Simulation summary

| formula | space group | system | theory | remark | result |
|---|---|---|---|---|---|
| GaN | - | Ru interstitial defect | r2SCAN with HSE06 band edges | - | unpaired electrons (charge +3) 1; unpaired electrons (charge +2) 0.00; unpaired electrons (charge +1) 1 |
| zircon LuVO4 | - | Lu vacancy defect | r2SCAN with HSE06 band edges | further charges may be stable | unpaired electrons (charge +3) 0.00; unpaired electrons (charge +2) 1; unpaired electrons (charge +1) 0.00; unpaired electrons (charge -1) 0.00; unpaired electrons (charge -2) 1; unpaired electrons (charge -3) 0.00 |
| KCaF3 | Pnma, orthorhombic | substitutional Y impurity at the Ca site | r2SCAN with HSE06 band edges | further charges may be stable | unpaired electrons (charge +1) 0.00; unpaired electrons (charge 0) 1 |
| CuSCN | P63mc, hexagonal | S self-interstitial | r2SCAN with HSE06 band edges | - | unpaired electrons (charge 0) 0.00; unpaired electrons (charge -1) 1; unpaired electrons (charge -2) 0.00 |
| Mg2Cd3Se5 | I-4m2 | Co on Mg's site | r2SCAN+rVV10 with HSE06 band edges | - | unpaired electrons (charge +1) 4; unpaired electrons (charge 0) 3 |
| C11H10O3 | P21, monoclinic | H vacancy defect, Wyckoff site 2a, x = 0.08, y = 0.06, z = 0.48 | r2SCAN+rVV10 with HSE06 band edges | further charges may be stable | unpaired electrons (charge 0) 1 |
| orthorhombic Ba2SiO4 | - | O vacancy defect, 4c site (0.49, 0.25, 0.58) | r2SCAN with HSE06 band edges | further charges may be stable; From another starting structure this defect rearranged the whole cell, so a lower form exists, its energies are upper limits, and its levels may be wrong | unpaired electrons (charge +2) 0.00; unpaired electrons (charge +1) 1; unpaired electrons (charge 0) 0.00; unpaired electrons (charge -1) 1; unpaired electrons (charge -2) 2 |
| monoclinic MgWO4 | - | O self-interstitial | r2SCAN with HSE06 band edges | - | unpaired electrons (charge +2) 0.00; unpaired electrons (charge +1) 1; unpaired electrons (charge 0) 0.00; unpaired electrons (charge -2) 0.00 |
| BaNbSbO6 | P-31c, trigonal | O self-interstitial | r2SCAN with HSE06 band edges | - | unpaired electrons (charge +3) 1; unpaired electrons (charge +2) 0.00; unpaired electrons (charge +1) 1; unpaired electrons (charge 0) 0.00; unpaired electrons (charge -2) 0.00 |
| Ca3MgO4 | Cmmm, orthorhombic | substitutional N impurity at the O site, 4h site at (0.26, 0, 0.5) | r2SCAN with HSE06 band edges | further charges may be stable | unpaired electrons (charge +2) 1; unpaired electrons (charge 0) 1; unpaired electrons (charge -1) 0.00 |
| HfS2 | R-3m | Nb on Hf's site | r2SCAN+rVV10 with HSE06 band edges | - | unpaired electrons (charge +1) 0.00; unpaired electrons (charge 0) 1; unpaired electrons (charge -1) 2 |
| Zn5Te4S | Imm2 | S on Zn's site, site 2a at 0 0 0 | r2SCAN+rVV10 with HSE06 band edges | further charges may be stable | unpaired electrons (charge 0) 0.00; unpaired electrons (charge -1) 1; unpaired electrons (charge -2) 0.00 |
| brownmillerite Sr2In2O5 | Ima2, orthorhombic | substitutional Li impurity at the Sr site | r2SCAN with HSE06 band edges | further charges may be stable | unpaired electrons (charge 0) 1; unpaired electrons (charge -1) 0.00 |
| ordered CaSe0.2S0.8 | C2/m, monoclinic | substitutional N impurity at the S site, 4i position, fractional coordinates 0.2, 0, 0.3 | r2SCAN with HSE06 band edges | - | unpaired electrons (charge +2) 1; unpaired electrons (charge 0) 1; unpaired electrons (charge -1) 0.00 |
| RhSbP | P21/c, monoclinic | substitutional O impurity at the P site | r2SCAN with HSE06 band edges | - | unpaired electrons (charge +1) 0.00; unpaired electrons (charge 0) 1; unpaired electrons (charge -1) 0.00 |
| ZnBeTe2 | Pmn21, orthorhombic | Zn-on-Te antisite defect, Wyckoff site 2a, x = 0, y = 0.86, z = 0.23 | r2SCAN+rVV10 with HSE06 band edges | - | unpaired electrons (charge +2) 0.00; unpaired electrons (charge +1) 1; unpaired electrons (charge 0) 0.00; unpaired electrons (charge -1) 1; unpaired electrons (charge -2) 0.00 |